{"compound": "rhombohedral Ti₅V₂", "space_group": "R3̄m, no. 166", "method": "OFR2", "unit cell volume (hexagonal axes) [Å³]": 334.7, "number of formula units Z": 3, "volume per atom [Å³]": 15.94}
{"compound": "trigonal Sn₃Ge₃Si₂", "space_group": "P3m1, no. 156", "method": "GGA-PBE", "conventional cell volume [Å³]": 218.3, "number of formula units Z": 1, "volume per atom [Å³]": 27.29}